DFT results

Au4In3Sn2Sb (P3m1, #156) was studied in r2SCAN+rVV10, where its unit cell volume equals 234.5 Å³ and its number of formula units Z equals 1.
Cd5OS4 (I-4m2, #119) was studied in LDA, where its unit cell volume equals 441.2 Å³ and its number of formula units Z equals 2.